Compound & Symmetry & System & Theory & Chemical isomer shift of antimony with respect to InSb [mm/s] & e²qQ for Sb [mm/s] & Electric field gradient (EFG) V_zz at antimony nuclei [×10²¹ V/m²] & EFG asymmetry (Sb) \\
\hline
LaAgSbF & P4/nmm & Sb-121 Moessbauer spectrometry & r2SCAN & 1.51 & -4.69 & 10.7 & 0.00 \\
Ti6MnSb2 & P-62m & Sb-121 Moessbauer spectrometry & r2SCAN & 2.07 & -2.50 & 5.70 & 0.04 \\